DFT results

When PbB2SnO6 (R-3) is calculated with SevenNet-0 (machine-learned potential), the unit cell volume (hexagonal axes) is 374.4 Å³ and the number of atoms in the cell is 30.
When the Nb-Mo-Co compound Nb2Mo2Co3 (P3m1) is calculated with HISS, the unit cell volume (Z = 1) is 94.44 Å³ and the volume per atom is 13.49 Å³.
When yttrium gold oxide (YAuO2) (P63/mmc) is calculated with r²SCAN, the unit cell volume is 132.0 Å³ and the number of formula units Z is 2.
We ran r²SCAN on Na3C2As (P3m1) and found that its unit cell volume (Z = 4) is 448.1 Å³.
When the Hf-Ga compound Hf5Ga (Cmmm) is calculated with r²SCAN, the unit cell volume (12 atoms) is 248.9 Å³ and the volume per atom is 20.75 Å³.
When gadolinium iron silicide (GdFe10Si2) (Immm) is calculated with PBE+U, the unit cell volume (26 atoms) is 330.7 Å³.
We ran PBE on LuBiBr6 (R3) and found that its unit cell volume (hexagonal axes) is 997.0 Å³ and its number of atoms in the cell is 24.
We ran HSE06 on magnesium vanadium oxide (Mg4VO5) (I4/m) and found that its unit cell volume is 188.8 Å³ and its number of formula units Z is 2.
When Ba3MgTa2O9 (P-3m1) is calculated with HSE06, the unit cell volume (Z = 1) is 204.8 Å³.
When the Co-Pd-Ni compound CoPdNi2 (I4/mmm) is calculated with EAM (force field), the unit cell volume (Z = 2) is 96.77 Å³.
When francium sodium thallium chloride (Fr2NaTl3Cl6) (Amm2) is calculated with PBEsol, the unit cell volume is 863.8 Å³ and the number of formula units Z is 2.
We ran PBE on Sc5Si3 (P63/mcm) and found that its unit cell volume is 314.7 Å³ and its number of formula units Z is 2.
When the La-Pt-Sn compound La2PtSn2 (C2/m) is calculated with PBEsol, the unit cell volume (20 atoms) is 529.5 Å³.
We ran r²SCAN on the Zr-Ta-W compound ZrTa2W (P4/mmm) and found that its unit cell volume (4 atoms) is 74.52 Å³.
We ran r²SCAN on calcium silver silicide (CaAg2Si2) (P4/nmm) and found that its unit cell volume (Z = 2) is 192.9 Å³ and its volume per atom is 19.29 Å³.
When PdNaGeH (P4/nmm) is calculated with r²SCAN, the unit cell volume is 127.3 Å³ and the number of formula units Z is 2.